| Formula | Space group | Functional | Result |
|---|---|---|---|
| tetragonal Ga2Mn4Zn3 | I4/mmm | r²SCAN | unit cell volume 262.3 Å³; number of formula units Z 2 |
| AgGaSSe | Cc | PET-OMat-S (machine-learned potential) | unit cell volume 381.6 Å³; number of atoms in the cell 16 |
| trigonal La4Nb4O27W5 | P-3c1 | r²SCAN | unit cell volume 1083 Å³; number of formula units Z 2 |
| rhombohedral Cl6K2RbTi | R-3 | HSE | unit cell volume (hexagonal axes) 954.1 Å³; number of formula units Z 3; volume per atom 31.80 Å³ |
| orthorhombic NaO4Rh2 | Pnma | r²SCAN | unit cell volume 293.2 Å³; number of formula units Z 4; volume per atom 10.47 Å³ |
| bulk Janus 3R-MoSSe | - | HSE06+D3(BJ) | unit cell volume (hexagonal axes, 9 atoms) 158.4 Å³; volume per atom 17.60 Å³ |
| orthorhombic Ag2Cs2Te4Zr | C222 | GGA-PBE | unit cell volume (Z = 2) 690.1 Å³ |
| trigonal GeSe2 | P3_121 | HSE | unit cell volume 247.6 Å³; number of atoms in the cell 9 |